| formula | space group | case | experiment | theory | remark | result |
|---|---|---|---|---|---|---|
| monoclinic In2GaF5 | C2/c | H interstitial | - | r2SCAN+rVV10 with HSE06 band edges | - | transition level (+1/-1) above Ev 1.39 eV; transition level (+1/-1) below Ec 1.52 eV |
| cubic Nb3Al2C | P4132 | - | - | r2SCAN meta-GGA | - | zero-point lattice expansion ΔV/V 0.46 % of volume; 300 K volume 15.00 Å3/atom; density ρ at room temperature 6.36 g/cm3; static bulk modulus B0 199 GPa; inverse compressibility at 0 K 195 GPa; inverse compressibility at room temperature 193 GPa |
| orthorhombic YFe2Al | Pmma | - | - | r2SCAN meta-GGA | - | μ_0M_s 0.71 T; spin polarisation P(EF) -9 % |
| InAsS3 | Pnma | - | - | r2SCAN+rVV10 | - | minimum arsenic–sulfur bond distance d_min 2.28 angstrom; minimum indium–sulfur bond distance d_min 2.54 angstrom |
| tetragonal Cu3NbTe4 | I-42m | - | - | DFT (PBEsol) | - | V/N 26 Å3/atom |
| orthorhombic Sr2InBi2 | Cmc21 | - | - | HSE06 hybrid DFT | - | calculated electronic band gap 0.0 eV |
| Y2AgGe2 | P4/mbm | - | - | r2SCAN meta-GGA | - | principal component of the electric field gradient at the yttrium site 4.04 ×10²¹ V/m²; η of the EFG at Y 0.88; principal component of the electric field gradient at the silver site -0.18 ×10²¹ V/m²; η of the EFG at Ag 0.00; principal component of the electric field gradient at the germanium site -12.1 ×10²¹ V/m²; η of the EFG at Ge 0.12 |
| rhombohedral ZrNb(PO4)3 | R3c | - | - | r2SCAN meta-GGA | - | me* in the ab plane 3.8 mₑ; effective mass of electrons along the crystallographic c axis 3.2 mₑ |
| Nb on AlSb(110) | - | - | - | r2SCAN with HSE06 band edges | this method failed a lab check: a barrier's change between two contacts on one III–V crystal; this method failed a lab check: a barrier's change between two nitrides or other such compounds on Si or Ge | n-type barrier height 0.745 eV; p-type barrier height 0.826 eV |
| Ba3Zr2O7 | I4/mmm | Er on Ba's site, site 4e at 0 0 0.19, in the growth that favours it most | - | r2SCAN with HSE06 band edges | - | defect formation energy ΔHD,q (q = +1, EF = EV) -2.20 eV; defect formation energy ΔHD,q (q = 0, EF = EV) 2.48 eV |
| inverse perovskite Ti3AlN(110)/orthorhombic LaRhO3(001) contact | - | - | - | r2SCAN+rVV10 with HSE06 band edges | this method failed a lab check: a barrier's change between two metals on one substrate | n-type barrier height 1.15 eV; p-type barrier height 0.99 eV |
| rhombohedral Ca2Au17 | R-3m | - | - | r2SCAN meta-GGA | - | lightness (L*) 81; color coordinate a* 9; CIE 1976 b* coordinate 14; CIELAB chroma 16 |
| 3C-SiC | F-43m | Al on Si's site next to C on Si's site | - | HSE06 hybrid DFT | Al_Si(0) may not be converged | binding energy for Al_Si^{0} + C_Si^{0} + h⁺ → (Al_Si–C_Si)^{+1} (> 0 is attractive) 0.25 eV; binding energy for Al_Si^{0} + C_Si^{0} → (Al_Si–C_Si)^{0} (> 0 is attractive) 0.22 eV |
| monoclinic FeNbO4 | C2/m | evaluated at temperature T = 600 K | - | r2SCAN+U | - | 50% thermal conductivity accumulation frequency 72 cm⁻¹; 90% thermal conductivity accumulation frequency 324 cm⁻¹ |
| X1-Er2SiO5 | - | - | Er2SiO5 (C2/c): refractive index 1.825 (at 589 nm, greatest principal value) | r2SCAN shifted to the HSE06 gap | - | real part of the refractive index at 589 nm with the electric field 31° off the a axis 1.83; refractive index along the b axis at 589 nm 1.84; n at 589 nm along the indicatrix axis 46° from the crystallographic c axis 1.85 |
| 4H-AlN | - | electrons as charge carriers | - | r2SCAN + spin-orbit coupling | - | thermopower S with 1e+18 carriers/cm³ at room temperature -484 μV/K; thermopower S with 1e+19 carriers/cm³ at room temperature -289 μV/K; thermopower S with 1e+20 carriers/cm³ at room temperature -116 μV/K; thermopower S with 1e+21 carriers/cm³ at room temperature -35 μV/K |
| monoclinic ZnRuO4 | P2/c | evaluated at temperature T = 600 K | - | r2SCAN meta-GGA | - | a-axis lattice thermal conductivity of a single 100 nm grain 2.1 W/(m K); lattice contribution to the thermal conductivity along b within one grain of size 100 nm 1.6 W/(m K); lattice thermal conductivity κL of an individual 100 nm crystallite along the c axis 3.4 W/(m K) |
| rhombohedral Cd5Se2Te3 | R3m | - | - | PET-MAD-S 1.6 (machine-learned potential) | - | E_form -0.6 eV/atom |
| tetragonal Sr5SSe4 | I4/mmm | under an applied pressure of 4 GPa | - | DFT (PBEsol) | - | V/N 27 Å3/atom |
| orthorhombic Sr2MgHfS5 | Cmc21 | - | - | r2SCAN meta-GGA | - | average longitudinal optical (LO) phonon energy 30 meV |
| monoclinic GeTiO4 | Cc | constrained to the GeSiO4 lattice | - | r2SCAN meta-GGA | without LO-TO splitting | highest Γ-point phonon frequency 1024 cm⁻¹ |
| triclinic Bi2Te7Cl8 | P-1 | - | - | r2SCAN+rVV10 | - | energy above hull (E_hull) 0.0 meV/atom; cohesive energy per atom 2.66 eV/atom; D_calc 5.11 g/cm3; energy of formation including the spin-orbit interaction -0.658 eV/atom |
| Ti2CoPdCu2Al2 | P-4m2 | - | - | r2SCAN meta-GGA | - | shear modulus of elasticity 69.5 GPa; Young's modulus E 182 GPa; Poisson coefficient 0.31; D_calc 6.75 g/cm3; modulus of hydrostatic compression 158 GPa; universal elastic anisotropy index 1.6 |
| tetragonal AgHg2AlS4 | I-42m | Hg-on-Ag antisite defect, at the chemical potential limit most favorable to the defect | - | r2SCAN with HSE06 band edges | - | defect formation energy E^f for a mid-gap Fermi level -0.35 eV |